DFT results

* Y15Ag16InSe32 [P1]: hybrid DFT (HSE06) total spin moment 0.00 μB per formula unit
* Mg2Ti3CuBi3 [P63/mcm]: r2SCAN+rVV10 total spin moment 0.00 μB per formula unit
* trigonal BaTh₂N₃ [P3̄m1, #164]: DFT-PBE total spin moment 0.00 μB per formula unit
* cubic In<sub>7</sub>AlSb<sub>8</sub> [F-43m, #216]: r2SCAN+rVV10 total spin moment 0.00 μB per formula unit
* tetragonal LiGaS<sub>2</sub> [I-42d, #122]: DFT (r2SCAN) total spin moment 0.00 μB per formula unit
* trigonal ScMg<sub>2</sub> [P-3m1, #164]: DFT (r2SCAN) (remark: the magnetic order is undecided) total spin moment 0.55 μB per formula unit
* trigonal MnFe<sub>2</sub>CoGe<sub>2</sub> [P3m1, #156]: DFT-PBEsol (remark: another spin order may be lower) total spin moment 4.05 μB per formula unit
* orthorhombic ScOI [Pmmn, #59]: hybrid DFT (HSE06) total spin moment 0.00 μB per formula unit
* RbErTe2 [R-3m]: hybrid DFT (HSE06) (remark: other calculations of this phase find no net moment) total spin moment 3.0 μB per formula unit
* TbPdAs [Pnma]: DFT (r2SCAN) (remark: 4f moments left out) total spin moment 0.00 μB per formula unit
* cubic TiCo<sub>4</sub>Ga<sub>3</sub> [Im-3m, #229]: DFT (r2SCAN) total spin moment 0.00 μB per formula unit
* rhombohedral HoAu<sub>3</sub>Al<sub>7</sub> [R-3c, #167]: r2SCAN+rVV10 (remark: 4f moments left out) total spin moment 0.00 μB per formula unit
* orthorhombic LaGeSb [Cmcm, #63]: r2SCAN+rVV10 total spin moment 0.00 μB per formula unit
* PdRh2Nb4Te12 [C2/m]: r2SCAN+rVV10 total spin moment 0.00 μB per formula unit
* tetragonal Mn<sub>3</sub>RuSn<sub>8</sub> [P422, #89]: DFT (r2SCAN) (remark: another spin order may be lower) total spin moment 9.70 μB per formula unit
* Zr2VN3 [Immm]: DFT (LDA) total spin moment 0.00 μB per formula unit
* OsBeSi [Fdd2]: DFT (r2SCAN) total spin moment 0.00 μB per formula unit
* Be(OH)2 [P212121]: DFT-PBE total spin moment 0.00 μB per formula unit
* LiCr4N5 [I4/m]: DFT (r2SCAN) total spin moment 0.00 μB per formula unit
* monoclinic YP<sub>5</sub> [P2<sub>1</sub>/m, #11]: DFT (r2SCAN) total spin moment 0.00 μB per formula unit
* tetragonal ScNb<sub>3</sub>Tc<sub>2</sub>Ru<sub>2</sub>H [P4/mmm, #123]: DFT (r2SCAN) (remark: the magnetic order is undecided) total spin moment 0.00 μB per formula unit
* cubic WMn<sub>2</sub>Ga [Fm-3m, #225]: DFT (r2SCAN) total spin moment 5.31 μB per formula unit
* hexagonal Al<sub>4</sub>SiC<sub>4</sub> [P6<sub>3</sub>mc, #186]: DFT (r2SCAN) total spin moment 0.00 μB per formula unit
* perovskite RbCuF<sub>3</sub> [I4/mcm, #140]: DFT (r2SCAN) total spin moment 0.00 μB per formula unit